Computed values

tetragonal ordered Sr₀.₈Ca₀.₂F₂ [No. 87], 300 K
functional: r2SCAN meta-GGA
lattice thermal conductivity within one 100 nm grain (a): 3.6 W/(m K)
lattice thermal conductivity within one 100 nm grain (b): 3.6 W/(m K)
lattice thermal conductivity within one 100 nm grain (c): 3.9 W/(m K)